Simulation summary

## YNbN2 (P63/mmc)
HSEsol results
unit cell volume (8 atoms): 94.08 Å³